First-principles data

When palladium is calculated with GGA-PBE, the volume of the unit cell (4 atoms) is 61.85 Å³ and the volume per atom is 15.46 Å³.

When Ti2AlLiN4 (P2/m, monoclinic) is calculated with r²SCAN, the cell volume V is 72.08 Å³, the number of formula units Z is 1 and the volume per atom is 9.010 Å³.

When 4H diamond (C) (P63/mmc) is calculated with SCAN, the volume of the conventional unit cell is 45.01 Å³ and the number of atoms in the cell is 8.

We ran MACE-MPA-0 (machine-learned potential) on TiZr2Hf2Se10 (R3m, rhombohedral) and found that its cell volume V (hexagonal axes) is 973.6 Å³, its number of formula units Z is 3 and its volume per atom is 21.64 Å³.

When CaIrRuGe2 (I-4m2) is calculated with revTPSS, the conventional cell volume (Z = 2) is 178.3 Å³ and the volume per atom is 17.83 Å³.

We ran r²SCAN on Sc5Ni4Si6 (Immm) and found that its unit cell volume (Z = 2) is 456.6 Å³.

We ran B3LYP on Au2RbCsO2 (Immm, orthorhombic) and found that its unit cell volume is 663.7 Å³ and its number of formula units Z is 4.

When NaYO2 (P63/mmc) is calculated with LDA, the unit-cell volume (Z = 2) is 106.8 Å³.

When Mo3FeS4 (P-1) is calculated with MACE-MPA-0 (machine-learned potential), the cell volume (16 atoms) is 266.6 Å³.

We ran r²SCAN on Ga6ScY2 (P6/mmm, hexagonal) and found that its unit cell volume (Z = 1) is 180.9 Å³.

We ran vdW-DF3-opt2 on gray arsenic and found that its volume of the conventional unit cell (hexagonal axes) is 132.7 Å³, its number of atoms in the cell is 6 and its volume per atom is 22.12 Å³.

When GeSnC2 (R3m, rhombohedral) is calculated with GGA-PBE, the cell volume V (hexagonal axes) is 177.8 Å³ and the number of formula units Z is 3.

We ran r²SCAN on Y2Ba3O5Br2 (I4/mmm, tetragonal) and found that its unit cell volume is 509.8 Å³ and its number of atoms in the cell is 24.

We ran r²SCAN on Ti2Fe2In (P4/mbm) (remark: doubtful) and found that its unit cell volume is 156.0 Å³, its number of formula units Z is 2 and its volume per atom is 15.60 Å³.

We ran GGA-PBEsol on HgCdMgSe3 (P3m1, trigonal) and found that its unit-cell volume is 166.5 Å³ and its number of atoms in the cell is 6.

We ran r²SCAN on Ru3Mo (Imm2, orthorhombic) and found that its conventional cell volume (Z = 2) is 111.8 Å³.

When rock-salt indium(III) arsenide is calculated with HISS, the volume of the conventional unit cell is 179.8 Å³ and the number of atoms in the cell is 8.

When HfBaN2 (P4/nmm, tetragonal) is calculated with r²SCAN, the volume of the conventional unit cell (Z = 2) is 143.5 Å³.

We ran r²SCAN on Bi2Th3N2 (C2/m, monoclinic) and found that its volume of the conventional unit cell is 359.5 Å³ and its number of atoms in the cell is 14.

When CuPt2Co (C2/m, monoclinic) is calculated with GGA-PBEsol, the unit cell volume is 105.9 Å³ and the number of atoms in the cell is 8.

We ran r²SCAN+rVV10 on RaPtCl5 (C2/c) and found that its unit-cell volume (28 atoms) is 717.4 Å³.

When Mo4NbTi3 (P4/mmm, tetragonal) is calculated with PET-OMat-S (machine-learned potential), the unit-cell volume is 128.8 Å³, the number of atoms in the cell is 8 and the volume per atom is 16.11 Å³.

We ran r²SCAN on Ca2Mg3Ga (Cm) and found that its cell volume V is 324.0 Å³ and its number of atoms in the cell is 12.

When T′-Sm2CuO4 (I4/mmm) is calculated with r²SCAN, the cell volume V is 183.5 Å³ and the number of atoms in the cell is 14.